* Li5Mn2Fe5O12 (C2): PBE+U volume of the unit cell (48 atoms) 457.9 Å³
* AlZn$_{5}$Sr$_{3}$ (No. 189): DFT-r2SCAN volume of the conventional unit cell (Z = 1) 228.5 Å³
* U$_{3}$HfN$_{4}$ (No. 221): MACE-MPA-0 (machine-learned potential) cell volume 110.2 Å³, number of formula units Z 1, volume per atom 13.78 Å³
* AlB$_{2}$ (No. 191): r2SCAN+rVV10 cell volume V 25.32 Å³, number of atoms in the cell 3